Computed values

Sc2In4O9 (space group P-3c1, #165), at 600 K | r²SCAN | frequency below which phonons contribute 50% of κ_L: 65 cm^-1 | frequency below which phonons contribute 90% of κ_L: 133 cm^-1